Compound & Space group & System & Method & Remark & Formation energy with the Fermi level at midgap [eV] \\
\hline
diamond cubic Si & Fd$\bar{3}$m & Ti at an interstitial site (Ti$_{\mathrm{i}}$), in the growth environment that most promotes this defect & r2SCAN with HSE06 band edges & further charges may be stable & 2.75 \\
Y$_6$TeO$_{12}$ & R$\bar{3}$ & Y vacancy (V$_{\mathrm{Y}}$), in the growth environment that most promotes this defect & r2SCAN with HSE06 band edges & further charges may be stable & 4.01 \\
Dy$_2$OS$_2$ & Pnma & S interstitial (S$_{\mathrm{i}}$), in the growth environment that most promotes this defect & r2SCAN with HSE06 band edges & - & 0.98 \\
Y$_2$ScInS$_6$ & R3 & Sn at the In position (Sn$_{\mathrm{In}}$), in the growth environment that most promotes this defect & r2SCAN with HSE06 band edges & - & 0.04 \\
Mg2InPN4 & Pmn21 & N on In's site, in equilibrium with the phases into which the crystal would decompose & r2SCAN with HSE06 band edges & - & 5.71 \\
Ti$_3$O$_3$N$_2$ & Cmcm & O vacancy (V$_{\mathrm{O}}$), 8f (0, 0.04, 0.12), at equilibrium with the competing phases the host would decompose into & r2SCAN with HSE06 band edges & further charges may be stable & 0.43 \\
TlGeS$_2$ & Pnma & Ge vacancy (V$_{\mathrm{Ge}}$), 4c site (0.41, 0.25, 0.04), most favorable growth conditions for this defect & r2SCAN+rVV10 with HSE06 band edges & further charges may be stable & 0.68 \\
ZrO2 & Pca21 & Mg on Zr's site, in the growth that favours it most & r2SCAN with HSE06 band edges & further charges may be stable & 0.09 \\
Si$_5$O(PO$_4$)$_6$ & R$\bar{3}$ & O interstitial (O$_{\mathrm{i}}$), in the growth environment that most promotes this defect & r2SCAN with HSE06 band edges & further charges may be stable & 2.63 \\
NdSF & P4/nmm & S vacancy, in the growth that favours it most & r2SCAN with HSE06 band edges & further charges may be stable & -1.04 \\
wurtsalt ZnZrN2 & P3m1 & interstitial H, in the growth that favours it most & r2SCAN with HSE06 band edges & - & 0.87 \\
Tm$_4$O$_4$(BO$_3$)Cl & P2$_1$/c & Cl vacancy (V$_{\mathrm{Cl}}$), in the growth environment that most promotes this defect & r2SCAN with HSE06 band edges & further charges may be stable & 0.35 \\
Mg$_2$ZnO$_3$ & Cmc2$_1$ & Mg interstitial (Mg$_{\mathrm{i}}$), in the growth environment that most promotes this defect & r2SCAN with HSE06 band edges & further charges may be stable & 1.95 \\
RbCdCl$_3$ & Pnma & In at the Cd position (In$_{\mathrm{Cd}}$), in the growth environment that most promotes this defect & r2SCAN+rVV10 with HSE06 band edges & further charges may be stable & -0.30 \\
Ba2Sn & Pnma & Na on Ba's site, site 4c at 0.15 0.25 0.58, in the growth that favours it most & r2SCAN with HSE06 band edges & - & 0.20 \\
cinnabar HgTe & - & Pm at the Hg position (Pm$_{\mathrm{Hg}}$), in the growth environment that most promotes this defect & r2SCAN+rVV10 with HSE06 band edges & further charges may be stable & 1.03 \\
BaMgF$_4$ & Cmc2$_1$ & Li at the Mg position (Li$_{\mathrm{Mg}}$), in the growth environment that most promotes this defect & r2SCAN with HSE06 band edges & - & -1.31 \\
AgGeSiP$_3$ & Cm & Ge-on-Si antisite (Ge$_{\mathrm{Si}}$), in the growth environment that most promotes this defect & r2SCAN with HSE06 band edges & - & 0.15 \\
Ag$_4$HgGe$_2$S$_7$ & Cc & Hg-on-Ag antisite (Hg$_{\mathrm{Ag}}$), Wyck. 4a, frac. coords. 0.06 0.28 0.36, most defect-favoring growth limit & r2SCAN with HSE06 band edges & - & 0.01 \\
Be2PN3 & Cmc21 & Ga on Be's site, in the growth that favours it most & r2SCAN with HSE06 band edges & - & 1.54 \\
Y$_2$ZnSe$_4$ spinel & - & H at an interstitial site (H$_{\mathrm{i}}$), in the growth environment that most promotes this defect & r2SCAN+rVV10 with HSE06 band edges & - & 1.04 \\
In2TeSe2 & I41md & In vacancy, in the growth that favours it most & r2SCAN+rVV10 with HSE06 band edges & - & 1.77 \\
CaC$_2$ & I4/mmm & P at the C position (P$_{\mathrm{C}}$), in the growth environment that most promotes this defect & r2SCAN with HSE06 band edges & - & 2.69 \\
4H-SiC & P6$_3$mc & B at the Si position (B$_{\mathrm{Si}}$), 2b site at fractional coordinates 1/3, 2/3, 0.25, optimal growth conditions for forming this defect & r2SCAN with HSE06 band edges & - & 1.36 \\